DFT results

Compound & Symmetry & Theory & Result \\
\hline
Sc$_3$HfCd$_4$ & P4/mmm & HSE06 hybrid DFT & cell volume per atom 21.8 Å^3/atom \\
LaCuO3 & Pbcm & r²SCAN+U & ΔH$_f$ -2.26 eV/atom \\
BaRhAu$_2$ & R$\bar{3}$m & MACE-MPA-0 (machine-learned potential) & ΔH$_f$ -0.34 eV/atom \\
Ba$_2$Au$_4$CuGe$_3$ & P$\bar{4}$m2 & DFT (PBEsol) & average DOS within approximately ±0.2 eV of the Fermi level 0.411 states/eV per atom \\